Calculated properties

Ti3Te (Pm-3m) | DFT-r2SCAN | cell volume 70.84 Å³ | number of formula units Z 1
cubic SrTiO3 | DFT-PBE | unit cell volume 60.91 Å³ | number of atoms in the cell 5
GaO (Imm2) | r²SCANh | conventional cell volume (8 atoms) 121.7 Å³
Pb3Cd2SeTe4 (R-3m) | TM | unit-cell volume (hexagonal axes, Z = 3) 900.1 Å³ | volume per atom 30.00 Å³
NiPdSi (Pnma) | DFT-r2SCAN | unit-cell volume (Z = 4) 149.3 Å³
Gd3Al2 (P42/mnm) | DFT-r2SCAN | unit cell volume (Z = 4) 530.6 Å³
La2N (R-3m) | DFT-r2SCAN | unit cell volume (hexagonal axes) 239.5 Å³ | number of atoms in the cell 9 | volume per atom 26.61 Å³
2H-WS2 (P63/mmc) | optB88-vdW | unit cell volume (Z = 2) 110.6 Å³